DFT results

With DFT-LDA, we obtain for Li₂HfIn₃ in P4/mmm, tetragonal a cell volume (6 atoms) of 109.6 Å³.